At the r2SCAN level, GeSi3C6 [Cm] (P = 15 GPa) shows a longest distance from Si to its first shell of neighbours of 1.906 Å and a change in volume of -6.025 %.